BaPbHf2O6 in Pmm2 by DFT (LDA) => cell volume V 138.4 Å³, number of formula units Z 1
Lu2NiPt in Amm2 by DFT-r2SCAN => cell volume V 157.8 Å³, number of atoms in the cell 8
ScBiRu2O6 in P4/mmm by PET-OMat-S (machine-learned potential) => cell volume V (Z = 1) 122.4 Å³
hexagonal close-packed Re by r2SCAN+rVV10 => cell volume V (2 atoms) 29.20 Å³, volume per atom 14.60 Å³
As2Sb2Se2STe3 in P-1 by PBE+D3(BJ) => cell volume V (10 atoms) 264.9 Å³
SrCa3Mg4 in P4/mmm by DFT-r2SCAN => cell volume V 261.6 Å³, number of formula units Z 1
InBAl2P4 in Pmm2 by SevenNet-0 (machine-learned potential) => cell volume V (Z = 1) 154.2 Å³
CsLiCl2 in P-4m2 by r2SCAN+rVV10 => cell volume V 215.8 Å³, number of formula units Z 2, volume per atom 26.98 Å³
FePtPdCu in F-43m by DFT-r2SCAN => cell volume V 217.8 Å³, number of atoms in the cell 16, volume per atom 13.61 Å³
Nd2FeCo3Si4 in P-4m2 by DFT-PBE => cell volume V 155.6 Å³, number of formula units Z 1
CuAu-ordered Ga2PAs in P-4m2 by DFT-PBE => cell volume V 88.95 Å³, number of formula units Z 1
Ta3Tl in P4/mmm by r2SCAN+SOC => cell volume V (Z = 1) 75.33 Å³, volume per atom 18.83 Å³
ScInGa2N4 in R-3m by DFT-PBEsol => cell volume V (hexagonal axes) 255.0 Å³, number of formula units Z 3
LaVOSe2 in C2/m by SevenNet-l3i5 (machine-learned potential) => cell volume V (20 atoms) 400.1 Å³
GeSH2 in Cm by rev-vdW-DF2 => cell volume V 157.4 Å³, number of atoms in the cell 8
Ba4TeI4 in C2/m by DFT-PBEsol => cell volume V 791.5 Å³, number of formula units Z 2
PbTaSe2 in P-6m2 by r2SCANh => cell volume V 97.24 Å³, number of formula units Z 1
2H-CuGaO2 by DFT-PBEsol => cell volume V 87.16 Å³, number of atoms in the cell 8
ZrRuNiIn in F-43m by DFT-r2SCAN => cell volume V (Z = 4) 259.9 Å³, volume per atom 16.24 Å³
Sr3Rh2O7 in Pbcn by DFT-r2SCAN => cell volume V 627.4 Å³, number of atoms in the cell 48
ZnMoF6 in C2/m by rVV10 => cell volume V (Z = 2) 212.6 Å³
GdHfN2 in R-3m by DFT-PBE => cell volume V (hexagonal axes, 12 atoms) 159.7 Å³
CaLa2Co4Ga2 in C2/m by DFT-r2SCAN => cell volume V 358.4 Å³, number of atoms in the cell 18, volume per atom 19.91 Å³
bcc Bi by PBE+D4 => cell volume V (2 atoms) 60.84 Å³
HfAuCu4 in F-43m by DFT (LDA) => cell volume V (Z = 4) 310.9 Å³
wurtzite InP by CHGNet 0.3.0 (machine-learned potential) => cell volume V (Z = 2) 105.6 Å³, volume per atom 26.41 Å³
Y5CdSi6Te18 in P321 by r2SCAN+rVV10 => cell volume V (Z = 1) 982.5 Å³
SrCa2P2 in P-3m1 by mBEEF => cell volume V 145.7 Å³, number of atoms in the cell 5
CaIr2GaSi in P4/nmm by DFT-PBEsol => cell volume V 170.2 Å³, number of atoms in the cell 10
Na3VTe4 in I-43m by DFT-r2SCAN => cell volume V (16 atoms) 495.8 Å³, volume per atom 30.99 Å³
Mg3Au2Cu in Cmmm by PET-OMat-S (machine-learned potential) => cell volume V (Z = 2) 207.1 Å³
Mg2ScCu3 in P4/mmm by DFT-r2SCAN => cell volume V (6 atoms) 95.18 Å³